Calculated properties

TiBiO3 (R3m) by DFT-PBE -> volume of the unit cell (hexagonal axes) 194.2 Å³, number of formula units Z 3
CeLiBrCl4 (C2/m) by r2SCAN+rVV10 -> unit cell volume 746.8 Å³, number of atoms in the cell 28
Hg2TeSe (R3m) by r2SCAN+rVV10 -> cell volume (hexagonal axes, 12 atoms) 382.1 Å³
YLiSi (P-62m) by DFT-r2SCAN -> cell volume V (9 atoms) 181.5 Å³, volume per atom 20.17 Å³
Na5PS (P4/mmm) by DFT-r2SCAN -> cell volume (Z = 1) 151.6 Å³, volume per atom 21.66 Å³
Mn2CaRbBr8 (P-3) by r2SCAN+U+rVV10 -> conventional cell volume 388.8 Å³, number of atoms in the cell 12
Hf3Mn3YGe6 (P6mm) by DFT-r2SCAN (remark: doubtful: it relaxed to a cell whose proportions differ from the given one's by over 8%) -> unit cell volume (Z = 1) 244.4 Å³
YNbO4 (yttrium orthoniobate) (P2/c) by MACE-MPA-0+D3(BJ) (machine-learned potential) -> volume of the conventional unit cell (12 atoms) 149.6 Å³, volume per atom 12.47 Å³
InAu6Sb (P-6m2) by DFT-HSE06 -> unit-cell volume 151.6 Å³, number of atoms in the cell 8
ZrSn(BO3)2 (R-3) by DFT-HSE06 -> unit cell volume (hexagonal axes) 366.0 Å³, number of atoms in the cell 30
Ni2LaSbAs (Cmcm) by DFT-r2SCAN -> cell volume 377.9 Å³, number of atoms in the cell 20
Zr2Ti2N (P4/mmm) by DFT-HSE06 -> volume of the conventional unit cell (Z = 1) 81.23 Å³